Within r2SCAN, the (110) face of Al5CuRh4 in P4/mmm, No. 123 (8.4 Å thick) is found to have a D(E) averaged from about 0.2 eV below to about 0.2 eV above EF of 0.415 states/eV per atom.

Within r2SCAN+rVV10, Ba4Ti3V(BO3)8 in R-3c (remark: the magnetic order is undecided) is found to have a maximum on-site magnetic moment of 0.82 μ_B, a saturation magnetisation μ_0M_s of 0.02 T and an E(lowest non-FM order) − E(FM) of 0.0 meV per magnetic atom.

LaTlO in P4/nmm, No. 129 was studied in r2SCAN, where its principal EFG component Vzz at the Tl site equals -25.2 ×10²¹ V/m², its asymmetry parameter of the electric field gradient at Tl equals 0.00, its principal EFG component Vzz at the La site equals 2.11 ×10²¹ V/m², its asymmetry parameter of the electric field gradient at La equals 0.00, its size of the La NMR quadrupolar coupling CQ equals 10.5 MHz and its max. NQR freq. (La) equals 2.25 MHz.

Within r2SCAN+rVV10 with HSE06 band edges, the tetragonal zirconia-structured HfO2(101)–Ag(111) interface is found to have a φBn of 2.13 eV.

PuIn2YSe4 in P2/m, No. 10 was studied in r2SCAN+rVV10 shifted to the HSE06 gap, where its zero-frequency electronic refractive index equals 2.91, its high-frequency dielectric constant ε∞ equals 8.47, its refractive index at 589 nm equals 3.21, its birefringence in the long-wavelength limit equals 0.045, its birefringence at 589 nm equals 0.428 and its energy at which direct absorption first reaches 1 per micrometre equals 1.72 eV.

Within r2SCAN, InIrGe in P4/nmm, No. 129 is found to have an atomic volume of 19.1 Å³ per atom.

Within r2SCAN, AuYbSi in Imm2, No. 44 is found to have an imaginary part of the interband dielectric function at 0.5 eV of 63, an imaginary part of the interband dielectric function at 0.75 eV of 41, an imaginary part of the interband dielectric function at 1 eV of 20, an imaginary part of the interband dielectric function at 1.25 eV of 15, an imaginary part of the interband dielectric function at 1.5 eV of 17 and an imaginary part of the interband dielectric function at 2 eV of 14.

Ba2Co9O14 in R-3 was studied in r2SCAN+U, where its E_hull equals 10 meV atom⁻¹ and its density ρ equals 6.28 g/cm3.